crystal	functional	remark	n-type Schottky barrier [eV]	p-type Schottky barrier [eV]
PtTe/single-layer MoTe₂	r2SCAN+rVV10 with HSE06 band edges	this method failed a lab check: a barrier's change between two contacts, against spectra	0.947	0.429
Mo on a N-terminated diamond(001) substrate	r2SCAN with HSE06 band edges	this method failed its lab check	3.34	1.96
ErAs on CdTe(110)	r2SCAN with HSE06 band edges	this method failed a lab check: a barrier's change between two contacts on one III–V crystal; this method failed a lab check: a barrier's change between two nitrides or other such compounds on Si or Ge; 4f levels left out	-0.0505	1.29
NbCr2 on InP(001)	r2SCAN with HSE06 band edges	this method failed its lab check	0.44	0.89